We ran r²SCAN shifted to the HSE06 gap on RaYbF₅ (C2/c) and found that its refractive index in the long-wavelength limit is 1.49, its high-frequency dielectric constant ε∞ is 2.22, its refractive index at 589 nm is 1.49, its long-wavelength refractive-index anisotropy is 0.011, its Δn(589 nm) is 0.011 and its V-number is 150.
We ran r²SCAN+rVV10 shifted to the HSE06 gap on TlCaAsCl₆ (P312) and found that its refractive index in the long-wavelength limit is 1.98, its high-frequency dielectric constant ε∞ is 3.94, its refractive index at 589 nm is 2.07, its long-wavelength refractive-index anisotropy is 0.006, its Δn(589 nm) is 0.009 and its V-number is 15.
When InPO₃ (P4̄2₁c) is calculated with r²SCAN+rVV10 shifted to the HSE06 gap, the refractive index in the long-wavelength limit is 1.98, the high-frequency dielectric constant ε∞ is 3.91, the refractive index at 589 nm is 2.08, the long-wavelength refractive-index anisotropy is 0.024, the Δn(589 nm) is 0.052 and the V-number is 12.
When LiTiON (Pmmn) is calculated with r²SCAN shifted to the HSE06 gap, the refractive index in the long-wavelength limit is 2.70, the high-frequency dielectric constant ε∞ is 7.28, the refractive index at 589 nm is 2.97, the long-wavelength refractive-index anisotropy is 0.560, the Δn(589 nm) is 0.814 and the energy at which direct absorption first reaches 1 per micrometre is 2.40 eV.
When α-YSF (P4/nmm) is calculated with r²SCAN shifted to the HSE06 gap, the refractive index in the long-wavelength limit is 2.31, the high-frequency dielectric constant ε∞ is 5.32, the refractive index at 589 nm is 2.41, the long-wavelength refractive-index anisotropy is 0.184, the Δn(589 nm) is 0.239 and the energy at which direct absorption first reaches 1 per micrometre is 2.69 eV.
When C₁₂H₁₀N₄O₂ (C2/c) is calculated with r²SCAN+rVV10 shifted to the HSE06 gap, the refractive index in the long-wavelength limit is 1.78, the high-frequency dielectric constant ε∞ is 3.18, the refractive index at 589 nm is 1.82, the long-wavelength refractive-index anisotropy is 0.318, the Δn(589 nm) is 0.353 and the V-number is 26.
We ran r²SCAN+U shifted to the HSE06 gap on Li₆CoCl₈ (Fm3̄m) and found that its refractive index in the long-wavelength limit is 1.72, its high-frequency dielectric constant ε∞ is 2.96, its refractive index at 589 nm is 1.74, its V-number is 49, its energy at which direct absorption first reaches 1 per micrometre is 5.06 eV and its theoretical E_onset − Eg is 0.65 eV.
We ran r²SCAN+rVV10 shifted to the HSE06 gap on C₂H₆O₂N₄ (P2₁/c) and found that its refractive index in the long-wavelength limit is 1.74, its high-frequency dielectric constant ε∞ is 3.03, its refractive index at 589 nm is 1.78, its long-wavelength refractive-index anisotropy is 0.336, its Δn(589 nm) is 0.377 and its V-number is 24.